TiNiGe in P63mc by r²SCAN => net moment per formula unit 0.00 μB
BiAuO2 in R-3m by r2SCAN+rVV10 => net moment per formula unit 0.00 μB
B1 YN by HSE => net moment per formula unit 0.00 μB
monoclinic Co1 Ge4 Pd1 Ru2 in Pm by GGA-PBEsol => net moment per formula unit 0.34 μB
Ti6Ga2C in Fm-3m by r²SCAN => net moment per formula unit 2.54 μB
hexagonal Mn6 Sc1 Sn6 in P6/mmm by r²SCAN (remark: other calculations of this phase find no net moment) => net moment per formula unit 17.19 μB
monoclinic Bi1 Cl1 in C2/m by PBE+D3 => net moment per formula unit 0.00 μB
triclinic Ag2 O4 V1 in P1̄ by r²SCAN => net moment per formula unit 0.00 μB
half-Heusler ZrIrSb by r²SCAN => net moment per formula unit 0.00 μB
hexagonal C1 Co1 N2 in P6₃/mmc by r2SCAN+rVV10 => net moment per formula unit 0.00 μB
Ba2ZnTeO6 in Fm-3m by HSEsol => net moment per formula unit 0.00 μB
rhombohedral Al1 H3 O3 in R3̄c by r2SCAN+rVV10 => net moment per formula unit 0.00 μB
monoclinic Bi11 Cd6 Mg9 Pm1 in Pm by r²SCAN (remark: 4f moments left out) => net moment per formula unit 0.00 μB
RbLuZnSe3 in Cmcm by r2SCANh => net moment per formula unit 0.00 μB
monoclinic As2 O7 Zr1 in P2₁/c by r²SCAN => net moment per formula unit 0.00 μB
triclinic Pd6 Pt2 V3 in P1̄ by r²SCAN => net moment per formula unit 0.00 μB